[r²SCAN+SOC] TaV3Ge2C2 (space group P3m1): unit cell volume = 99.00 Å³, number of atoms in the cell = 8
[r2SCAN] tetragonal Ca1 Co1 Ni1 Si2 (space group I-4m2): unit cell volume = 150.6 Å³, number of atoms in the cell = 10
[HSE06] HfTa2Mo3C6 (space group P4/mmm): unit cell volume = 129.1 Å³, number of atoms in the cell = 12
[r2SCAN] orthorhombic Se1 Zn1 (space group Pmmn): unit cell volume (Z = 6) = 295.5 Å³